Calculated properties

Compound	Space group	System	Theory	Cleavage energy [J/m²]
SnGeSe2	Pmc21	sheet, 1 layer	rVV10	0.52
Ti2CTe2	I4/mmm	sheet, 1 layer	r2SCAN+rVV10	0.37
BeCl2	P-3m1	sheet, 3 layers	PBEsol+D3(BJ)	0.31
CuI	P4/nmm	sheet, 2 layers	r2SCAN+D3(BJ)	0.30